First-principles data

With r2SCAN+SOC, we obtain for conduction electrons in ZnHfN₂ in I4̄2d a (S²σ/τ)_max at T = 300 K of 3.3 ×10¹⁰ W/(m K² s), a (S²σ/τ)_max at T = 600 K of 12 ×10¹⁰ W/(m K² s) and a (S²σ/τ)_max at T = 900 K of 24 ×10¹⁰ W/(m K² s).
With HSE06+SOC, we obtain for holes in SrCaGa₄O₈ in Imm2 a (S²σ/τ)_max at T = 300 K of 8.6 ×10¹⁰ W/(m K² s), a (S²σ/τ)_max at T = 600 K of 11 ×10¹⁰ W/(m K² s) and a (S²σ/τ)_max at T = 900 K of 12 ×10¹⁰ W/(m K² s).
Calculations on electrons in BaSrCaMgSi2O8 in P3m1 with r2SCAN+SOC yield a (S²σ/τ)_max at T = 300 K of 4.9 ×10¹⁰ W/(m K² s), a (S²σ/τ)_max at T = 600 K of 16 ×10¹⁰ W/(m K² s) and a (S²σ/τ)_max at T = 900 K of 30 ×10¹⁰ W/(m K² s).
Calculations on conduction electrons in CdCl2-type cadmium dibromide in R3̄m with r2SCAN+SOC yield a (S²σ/τ)_max at T = 300 K of 2.2 ×10¹⁰ W/(m K² s), a (S²σ/τ)_max at T = 600 K of 11 ×10¹⁰ W/(m K² s) and a (S²σ/τ)_max at T = 900 K of 26 ×10¹⁰ W/(m K² s).
Calculations on holes in caesium hypophosphite in Pnma with r2SCAN+SOC (remark: The holes are so heavy that they may hop rather than move in bands, which the calculation assumes) yield a (S²σ/τ)_max at T = 300 K of 10 ×10¹⁰ W/(m K² s).
With HSE06+SOC, we obtain for holes in Ba(AsF6)2 in P1 (remark: The holes are so heavy that they may hop rather than move in bands, which the calculation assumes) a (S²σ/τ)_max at T = 300 K of 3.1 ×10¹⁰ W/(m K² s), a (S²σ/τ)_max at T = 600 K of 2.4 ×10¹⁰ W/(m K² s) and a (S²σ/τ)_max at T = 900 K of 2.1 ×10¹⁰ W/(m K² s).
With HSE06+SOC, we obtain for holes in strontium zirconium trioxide in Imma a (S²σ/τ)_max at T = 300 K of 29 ×10¹⁰ W/(m K² s), a (S²σ/τ)_max at T = 600 K of 53 ×10¹⁰ W/(m K² s) and a (S²σ/τ)_max at T = 900 K of 65 ×10¹⁰ W/(m K² s).
Calculations on holes in SrCa₂As₂ in P3̄m1 with HSE06+SOC yield a (S²σ/τ)_max at T = 300 K of 5.3 ×10¹⁰ W/(m K² s), a (S²σ/τ)_max at T = 600 K of 12 ×10¹⁰ W/(m K² s) and a (S²σ/τ)_max at T = 900 K of 22 ×10¹⁰ W/(m K² s).
With r2SCAN+SOC, we obtain for conduction electrons in Ca₂ZrO₄ in Pbam a (S²σ/τ)_max at T = 300 K of 5.8 ×10¹⁰ W/(m K² s), a (S²σ/τ)_max at T = 600 K of 18 ×10¹⁰ W/(m K² s) and a (S²σ/τ)_max at T = 900 K of 29 ×10¹⁰ W/(m K² s).
Calculations on conduction electrons in Cu₂MgSiSe₂S₂ in Fmm2 with HSE06+SOC yield a (S²σ/τ)_max at T = 300 K of 6.5 ×10¹⁰ W/(m K² s), a (S²σ/τ)_max at T = 600 K of 24 ×10¹⁰ W/(m K² s) and a (S²σ/τ)_max at T = 900 K of 49 ×10¹⁰ W/(m K² s).
Calculations on holes in Au₂SbS₂ in C2/m with r2SCAN+SOC (remark: The undoped crystal's own electrons and holes change the coefficient by 10 μV/K or more up to 10¹⁸ per cm³ at 600 K and up to 10¹⁹ at 900 K, and the second set's often at heavier doping and lower temperature too. Those values, of which some even have their sign reversed, hang on the gap, and on giving electrons and holes the same relaxation time. r2SCAN usually makes a gap too narrow. HSE06 gives these bands a gap of 1.18 eV) yield a max. power factor/τ (Seebeck magnitude ≥ 100 μV/K, T = 300 K) of 12 ×10¹⁰ W/(m K² s).
With HSE06+SOC, we obtain for conduction electrons in Na₂Mg(SeO₄)₂·2H₂O in P1̄ a (S²σ/τ)_max at T = 300 K of 3.0 ×10¹⁰ W/(m K² s), a (S²σ/τ)_max at T = 600 K of 8.2 ×10¹⁰ W/(m K² s) and a (S²σ/τ)_max at T = 900 K of 14 ×10¹⁰ W/(m K² s).
Calculations on holes in YAlWO₆ in P3̄1c with HSE06+SOC yield a (S²σ/τ)_max at T = 300 K of 22 ×10¹⁰ W/(m K² s), a (S²σ/τ)_max at T = 600 K of 29 ×10¹⁰ W/(m K² s) and a (S²σ/τ)_max at T = 900 K of 31 ×10¹⁰ W/(m K² s).
With r2SCAN+SOC, we obtain for conduction electrons in calcite-type aluminium orthoborate in R3̄c a (S²σ/τ)_max at T = 300 K of 7.8 ×10¹⁰ W/(m K² s), a (S²σ/τ)_max at T = 600 K of 19 ×10¹⁰ W/(m K² s) and a (S²σ/τ)_max at T = 900 K of 31 ×10¹⁰ W/(m K² s).
Calculations on holes in MgGeSe₂ in P3̄m1 with r2SCAN+SOC (remark: The undoped crystal's own electrons and holes change the coefficient by 10 μV/K or more up to 10¹⁸ per cm³ at 900 K, and the second set's often at heavier doping and lower temperature too. Those values hang on the gap, and on giving electrons and holes the same relaxation time. r2SCAN usually makes a gap too narrow. HSE06 gives these bands a gap of 1.33 eV) yield a (S²σ/τ)_max at T = 300 K of 16 ×10¹⁰ W/(m K² s), a (S²σ/τ)_max at T = 600 K of 38 ×10¹⁰ W/(m K² s) and a (S²σ/τ)_max at T = 900 K of 62 ×10¹⁰ W/(m K² s).
Calculations on holes in swedenborgite (NaBe₄SbO₇) with HSE06+SOC yield a (S²σ/τ)_max at T = 300 K of 17 ×10¹⁰ W/(m K² s).
Calculations on holes in trilithium niobate in P2/c with HSE06+SOC yield a (S²σ/τ)_max at T = 300 K of 17 ×10¹⁰ W/(m K² s), a (S²σ/τ)_max at T = 600 K of 30 ×10¹⁰ W/(m K² s) and a (S²σ/τ)_max at T = 900 K of 35 ×10¹⁰ W/(m K² s).
With HSE06+SOC, we obtain for holes in InSb₂S₄F in C2/m a (S²σ/τ)_max at T = 300 K of 8.2 ×10¹⁰ W/(m K² s), a (S²σ/τ)_max at T = 600 K of 16 ×10¹⁰ W/(m K² s) and a (S²σ/τ)_max at T = 900 K of 26 ×10¹⁰ W/(m K² s).
With r2SCAN+SOC, we obtain for conduction electrons in SrCaZr₂O₆ in Cmmm a (S²σ/τ)_max at T = 300 K of 8.1 ×10¹⁰ W/(m K² s), a (S²σ/τ)_max at T = 600 K of 24 ×10¹⁰ W/(m K² s) and a (S²σ/τ)_max at T = 900 K of 44 ×10¹⁰ W/(m K² s).
With r2SCAN+SOC, we obtain for conduction electrons in chalcopyrite cadmium tin diphosphide a (S²σ/τ)_max at T = 300 K of 1.1 ×10¹⁰ W/(m K² s), a (S²σ/τ)_max at T = 600 K of 4.0 ×10¹⁰ W/(m K² s) and a (S²σ/τ)_max at T = 900 K of 15 ×10¹⁰ W/(m K² s).
Calculations on conduction electrons in Ba₃Sc₂S₆ in I4/mmm with HSE06+SOC yield a (S²σ/τ)_max at T = 300 K of 4.9 ×10¹⁰ W/(m K² s), a (S²σ/τ)_max at T = 600 K of 9.6 ×10¹⁰ W/(m K² s) and a (S²σ/τ)_max at T = 900 K of 14 ×10¹⁰ W/(m K² s).
With r2SCAN+SOC, we obtain for conduction electrons in ordered Ga₀.₂Al₀.₈P in Imm2 a (S²σ/τ)_max at T = 300 K of 8.5 ×10¹⁰ W/(m K² s), a (S²σ/τ)_max at T = 600 K of 23 ×10¹⁰ W/(m K² s) and a (S²σ/τ)_max at T = 900 K of 47 ×10¹⁰ W/(m K² s).
Calculations on electrons in ZnGaAsS in R3m with HSE06+SOC yield a (S²σ/τ)_max at T = 300 K of 3.9 ×10¹⁰ W/(m K² s), a (S²σ/τ)_max at T = 600 K of 15 ×10¹⁰ W/(m K² s) and a (S²σ/τ)_max at T = 900 K of 36 ×10¹⁰ W/(m K² s).
With r2SCAN+SOC, we obtain for electrons in MgNb2O6 in C2/m a (S²σ/τ)_max at T = 300 K of 36 ×10¹⁰ W/(m K² s), a (S²σ/τ)_max at T = 600 K of 54 ×10¹⁰ W/(m K² s) and a (S²σ/τ)_max at T = 900 K of 57 ×10¹⁰ W/(m K² s).